Computed values

DFT (r2SCAN) predicts that ThGeO in I41/amd has a total spin moment per formula unit of 0.00 μB.
DFT (r2SCAN) predicts that Cr4UC4 in #87 has a total spin moment per formula unit of 0.00 μB.